DFT results

LiMnF3 (space group Cc) by r2SCAN+U -> unit cell volume 1113 Å³, number of atoms in the cell 100
SrSi2 (space group P63mc) by r2SCAN -> unit cell volume 145.8 Å³, number of formula units Z 2, volume per atom 24.30 Å³
Ru₄GeSi₃ (space group No. 146) by BEEF-vdW -> volume of the conventional unit cell (hexagonal axes, 24 atoms) 327.3 Å³, volume per atom 13.64 Å³
Ti₅Cu₃Co₂ (space group No. 156) by PBEsol -> volume of the unit cell 136.5 Å³, number of atoms in the cell 10
ScMgPd (space group No. 189) by r2SCAN -> cell volume (9 atoms) 172.4 Å³
NbTe₂ (space group No. 205) by PBEsol -> unit cell volume 311.9 Å³, number of atoms in the cell 12, volume per atom 25.99 Å³
Sc2Rh (space group I4/mcm) by r2SCAN -> conventional cell volume 239.6 Å³, number of atoms in the cell 12
HfCu₄Zn₄ (space group No. 139) by r2SCAN -> unit cell volume 247.4 Å³, number of atoms in the cell 18
wurtzite-stannite Cu₂ZnSiSe₄ by PBEsol -> unit cell volume (Z = 2) 332.7 Å³
Nb2HgZn5 (space group P4/mmm) by r2SCAN+rVV10 -> unit cell volume (8 atoms) 124.6 Å³
LaAg3S3 (space group R-3) by r2SCAN -> cell volume V (hexagonal axes) 963.5 Å³, number of atoms in the cell 42
Sc₃CuC₄ (space group No. 71) by r2SCAN -> unit cell volume 183.4 Å³, number of atoms in the cell 16